In2TeS2 (space group I41md) by r²SCAN+rVV10 → E_hull 35 meV/atom, crystal binding energy relative to isolated atoms 3.41 eV atom⁻¹, ρ 4.52 g cm⁻³, ΔH_f (incl. SOC) -0.618 eV atom⁻¹
As2CdHg4I4 (space group P21, monoclinic) by r²SCAN+rVV10 → mean Bader atomic volume of mercury 29.8 Å³, mean Bader atomic volume of cadmium 21.7 Å³, mean Bader atomic volume of arsenic 24.2 Å³, mean Bader atomic volume of iodine 46.7 Å³
Ba2N3V (space group Cmce, orthorhombic), N-site vacancy, site 8f at 0 0.1 0.37 by HSE06 (remark: further charges may be stable) → double donor level (2+/+) above E_v 0.90 eV, double donor level (2+/+) below E_c 1.50 eV, donor level (+/0) above E_v 2.38 eV, donor level (+/0) below E_c 0.02 eV
CaP3 (space group P-1, triclinic) by HSE06 + SOC → smallest principal value of intrinsic σ/τ at 300 K 0.0011 ×10¹⁸ per Ω m s, smallest principal value of intrinsic σ/τ at 600 K 0.084 ×10¹⁸ per Ω m s, smallest principal value of intrinsic σ/τ at 900 K 0.46 ×10¹⁸ per Ω m s
C10H16N6O6 (space group P21/c, monoclinic) by r²SCAN + SOC → spin splitting ΔE_VB 0.00 meV, valence-band spin-splitting coefficient α 0.00 eV Å, CB spin splitting 0.00 meV, SOC-induced spin-splitting parameter α (conduction band) 0.00 eV Å
Ag3Sn5Sr2 (space group Ibam, orthorhombic) by r2SCAN → resistivity × MFP, worst axis 112 ×10⁻¹⁶ Ω m²
BaRbS4Ta (space group Pnma, orthorhombic) by r²SCAN+rVV10 (remark: has imaginary modes) → largest imaginary phonon frequency -18 1/cm, maximum phonon frequency 476 1/cm, highest LO phonon frequency at Γ 476 1/cm
AuO2Pt (space group P2/m, monoclinic) by r2SCAN → unit-cell edge length a 6.017 Å, cell length b 3.102 Å, c 6.233 Å, ρ 12.44 g cm⁻³, mean NN distance 2.086 Å, β (conventional cell) 103.3 degrees
NaF(100) with a cubic NbN(100) overlayer, coincidence cell 2 by r²SCAN+rVV10 (remark: this method failed a lab check: work of separation) → work of separation W_sep 0.446 J/m²
AgAl2Ga3 (space group C2/m, monoclinic) by r2SCAN → V_zz at the Ag nucleus -2.10 ×10²¹ V/m², silver electric field gradient (EFG) asymmetry parameter 0.46
Ga4MgO7 (space group C2/c, monoclinic), Li atom occupying a Mg lattice site, in the growth that favours it most by r²SCAN with HSE06 band edges (remark: further charges may be stable) → defect formation energy ΔH_D,q (q = 0, E_F = E_V) 2.30 eV, defect formation energy ΔH_D,q (q = -1, E_F = E_V) 3.94 eV
Ba2CaPd3O6 (space group Fmmm), O vacancy, site 32p at 0.19 0.12 0.4 by r²SCAN with HSE06 band edges (remark: further charges may be stable) → no. of unpaired e⁻ (charge 0) 0.00, no. of unpaired e⁻ (charge -1) 1, no. of unpaired e⁻ (charge -2) 0.00
Au4Ba3Pd2 (space group C2/m, monoclinic) by r2SCAN → elastic constant C46 3.2 GPa
AuCaSb (space group P63mc, hexagonal) by BEEF-vdW → frequency of the lowest Γ-point optical mode (negative values denote imaginary frequencies) 41.04 1/cm
Fe2MnTi (space group P4/mmm, tetragonal) by r²SCAN + SOC → m_L(Ti) with spins along the c direction -0.015 Bohr magnetons
InAs(111)A grown on Zn2SiO4(21-31) by r²SCAN+rVV10 with HSE06 band edges → E_v(InAs) - E_v(Zn2SiO4) 3.19 eV, E_c(InAs) - E_c(Zn2SiO4) -1.37 eV
PdInPb (space group Ima2) by HSE06 → average volume per atom 21.8 A^3/atom
CNbPTi (space group P-3m1, trigonal) by r2SCAN → CIELAB lightness 76, CIE a* 1, color parameter b* 0.00, metric chroma C*_ab 1
F6MgSrV (space group P-31c, trigonal) by r²SCAN+U → opposite-spin valence band edge below the VBM 5.22 eV, spin splitting between the conduction band edges 0.23 eV
Ir3Ti2Zn (space group P4/mmm, tetragonal) by r2SCAN → V_zz at the Ti nucleus 0.66 ×10²¹ V/m², titanium electric field gradient (EFG) asymmetry parameter 0.00, Ti quadrupolar coupling constant C_Q (absolute value) 3.92 MHz, highest nuclear quadrupole resonance frequency of titanium 0.840 MHz, V_zz at the Zn nucleus -0.94 ×10²¹ V/m², zinc electric field gradient (EFG) asymmetry parameter 0.00
Sc4Ni3Rh (space group Pmmm), (112) surface, no spin by r2SCAN → work function Φ 3.73 eV
CaCoGa6 (space group P4/mmm, tetragonal) by PBEsol → density of states N(E) averaged over approximately E_F ± 0.2 eV 0.388 states/eV per atom
Ni5Pt6 (space group P1, triclinic) by PBEsol+DMFT at 600 K with a fixed double counting, paramagnetic → DMFT bandgap E_g in the PM phase 0.0 eV, m*/m_DFT from DMFT 1.61, γ per formula unit (DMFT) 87.3 mJ/(mol K²), max. local √⟨m_z²⟩ (DMFT) 1.07 Bohr magnetons, largest long-lived local moment along one axis in paramagnetic DMFT 0.38 Bohr magnetons
aluminate sodalite Al6O16Sr4W (space group I-43m, cubic) by r2SCAN → electron density-of-states effective mass 0.56 m_e, effective conduction band density of states (300 K) 1.1e+19 per cm³, energy separation between the two lowest conduction bands 0.52 eV, hole eff. mass 2.2 m_e, m_h* (DOS) 2.0 m_e, 300 K effective density of valence-band states N_V 7.3e+19 per cm³